DFT results

| Crystal | Space group | Case | Functional | Adsorption energy of the undissociated H2O molecule with the r²SCAN meta-GGA [eV] |
|---|---|---|---|---|
| TiGeSi | Cmcm | (010) surface | DFT (r2SCAN) | -0.29 |
| Hf2Ti2C3 | C2/m | (001) facet | DFT (r2SCAN) | -1.10 |
| KNiCr4S8 | C2/m | (20-1) facet | DFT (r2SCAN) | -0.83 |